DFT results

[DFT-r2SCAN] LaPdAu11 intermetallic (space group C2/m): mean imaginary part of the interband dielectric function from 800 to 2500 nm = 49
[DFT-r2SCAN] MnCo intermetallic (space group Imma): mean imaginary part of the interband dielectric function from 800 to 2500 nm = 24
[DFT-r2SCAN] Ta5Ru4Rh intermetallic (space group P4/mmm): mean imaginary part of the interband dielectric function from 800 to 2500 nm = 42
[DFT-r2SCAN] PrAuIn (space group P-62m): mean imaginary part of the interband dielectric function from 800 to 2500 nm = 34
[DFT-r2SCAN] LaPd7Zn5 intermetallic (space group Imm2): mean imaginary part of the interband dielectric function from 800 to 2500 nm = 43
[DFT-r2SCAN] Rh5AgGa4 intermetallic (space group P4/mmm): mean imaginary part of the interband dielectric function from 800 to 2500 nm = 28
[DFT-r2SCAN] palladium silver antimonide Pd5Ag2Sb (space group I4/mmm): mean imaginary part of the interband dielectric function from 800 to 2500 nm = 42
[DFT-r2SCAN] Cu4AuZn intermetallic (space group P6/mmm): mean imaginary part of the interband dielectric function from 800 to 2500 nm = 19
[DFT-r2SCAN] YZr2Co2 (space group I4/mmm): mean imaginary part of the interband dielectric function from 800 to 2500 nm = 30
[DFT-r2SCAN] MgPd15Bi4 (space group P4/mmm): mean imaginary part of the interband dielectric function from 800 to 2500 nm = 41
[DFT-r2SCAN] La2RuIn intermetallic (space group Cmcm): mean imaginary part of the interband dielectric function from 800 to 2500 nm = 28
[DFT-r2SCAN] ThPd6Pb (space group P4/mmm): mean imaginary part of the interband dielectric function from 800 to 2500 nm = 25
[DFT-r2SCAN] CaNi4Si6 (space group I-42m): mean imaginary part of the interband dielectric function from 800 to 2500 nm = 33
[r2SCAN+rVV10] lanthanum bismuth selenide La6BiSe5 (space group C2/m): mean imaginary part of the interband dielectric function from 800 to 2500 nm = 9.1
[DFT-r2SCAN] rhodium vanadium oxide RhVO4 (space group Cmmm): mean imaginary part of the interband dielectric function from 800 to 2500 nm = 9.8
[DFT-r2SCAN] Ca2Au3ZnSn4 intermetallic (space group P-4m2): mean imaginary part of the interband dielectric function from 800 to 2500 nm = 27
[DFT-r2SCAN] Zr3Co2AuAl3 intermetallic (space group P-62m): mean imaginary part of the interband dielectric function from 800 to 2500 nm = 30
[DFT-r2SCAN] CaInGa (space group P63mc): mean imaginary part of the interband dielectric function from 800 to 2500 nm = 12
[DFT-r2SCAN] TaRh6In5 intermetallic (space group Cmmm): mean imaginary part of the interband dielectric function from 800 to 2500 nm = 23
[r2SCAN+rVV10] ordered ThSb0.5As0.25P0.25 (space group P2/m): mean imaginary part of the interband dielectric function from 800 to 2500 nm = 24
[DFT-r2SCAN] La2RhCuZn4 intermetallic (space group Amm2): mean imaginary part of the interband dielectric function from 800 to 2500 nm = 34
[DFT-r2SCAN] magnesium iridium phosphide MgIr3P2 (space group C2/m): mean imaginary part of the interband dielectric function from 800 to 2500 nm = 21
[DFT-r2SCAN] Zr3Mo intermetallic (space group Imm2): mean imaginary part of the interband dielectric function from 800 to 2500 nm = 50
[DFT-r2SCAN] CaIr2 intermetallic (space group P6_3/mmc): mean imaginary part of the interband dielectric function from 800 to 2500 nm = 39
[DFT-r2SCAN] ScMoC2 (space group R-3m): mean imaginary part of the interband dielectric function from 800 to 2500 nm = 15
[DFT-r2SCAN] nickel zinc phosphide Ni2ZnP (space group Pnma): mean imaginary part of the interband dielectric function from 800 to 2500 nm = 33
[DFT-r2SCAN] Hf4MoIr3 intermetallic (space group I4/mmm): mean imaginary part of the interband dielectric function from 800 to 2500 nm = 28
[DFT-r2SCAN] hafnium iridium germanide Hf2IrGe (space group P2_1/m): mean imaginary part of the interband dielectric function from 800 to 2500 nm = 26
[DFT-r2SCAN] Y5Rh4Ga intermetallic (space group P4/mmm): mean imaginary part of the interband dielectric function from 800 to 2500 nm = 38
[DFT-r2SCAN] Gd2Rh2Cd (space group Immm): mean imaginary part of the interband dielectric function from 800 to 2500 nm = 30
[DFT-r2SCAN] YScZr2Sb2 (space group I4mm): mean imaginary part of the interband dielectric function from 800 to 2500 nm = 27
[r2SCAN+rVV10] Sr3Au2Bi2 intermetallic (space group C2/m): mean imaginary part of the interband dielectric function from 800 to 2500 nm = 9.3